Simulation summary

r2SCAN+rVV10 run on amorphous Hf₀.₆₅Mg₀.₁₈Al₀.₁₇O₁.₇₄ (remark: a learned potential made the glass) finished: Cahill-Pohl minimum thermal conductivity at 300 K = 1.0 W/(m K), Cahill-Pohl minimum thermal conductivity at high temperature = 1.1 W/(m K), longitudinal speed of sound = 5.12 km/s, transverse speed of sound = 2.70 km/s
r2SCAN+rVV10 run on amorphous Si₀.₅₉Al₀.₃₃Li₀.₀₈O₁.₇₁ (remark: a learned potential made the glass; the cells have voids) finished: Cahill-Pohl minimum thermal conductivity at 300 K = 1.1 W/(m K), Cahill-Pohl minimum thermal conductivity at high temperature = 1.4 W/(m K), longitudinal speed of sound = 6.36 km/s, transverse speed of sound = 3.70 km/s
r2SCAN+rVV10 run on amorphous Ti₀.₆₂Bi₀.₃₈O₁.₈₁ (remark: a learned potential made the glass) finished: Cahill-Pohl minimum thermal conductivity at 300 K = 0.82 W/(m K), Cahill-Pohl minimum thermal conductivity at high temperature = 0.90 W/(m K), longitudinal speed of sound = 4.41 km/s, transverse speed of sound = 2.34 km/s
r2SCAN+rVV10 run on amorphous C52H48 at 1.693 g/cm³ (remark: a learned potential made the glass) finished: Cahill-Pohl minimum thermal conductivity at 300 K = 1.9 W/(m K), Cahill-Pohl minimum thermal conductivity at high temperature = 2.8 W/(m K), longitudinal speed of sound = 8.64 km/s, transverse speed of sound = 4.69 km/s
r2SCAN+rVV10 run on amorphous SiNH (atomic ratio Si:N:H = 34:28:38, ρ = 1.779 g/cm³) (remark: a learned potential made the glass) finished: Cahill-Pohl minimum thermal conductivity at 300 K = 1.1 W/(m K), Cahill-Pohl minimum thermal conductivity at high temperature = 1.2 W/(m K), longitudinal speed of sound = 5.68 km/s, transverse speed of sound = 3.31 km/s
r2SCAN+rVV10 run on amorphous Se₀.₄₈Ge₀.₃₅As₀.₁₇ (remark: a learned potential made the glass; its conductivities tend to be high) finished: Cahill-Pohl minimum thermal conductivity at 300 K = 0.34 W/(m K), Cahill-Pohl minimum thermal conductivity at high temperature = 0.34 W/(m K), longitudinal speed of sound = 2.69 km/s, transverse speed of sound = 1.48 km/s
r2SCAN+rVV10 run on amorphous silicon-boron-nitrogen (22 at.% Si, 42 at.% B and 36 at.% N, ρ = 2.821 g/cm³) (remark: a learned potential made the glass) finished: Cahill-Pohl minimum thermal conductivity at 300 K = 1.7 W/(m K), Cahill-Pohl minimum thermal conductivity at high temperature = 2.9 W/(m K), longitudinal speed of sound = 10.6 km/s, transverse speed of sound = 6.19 km/s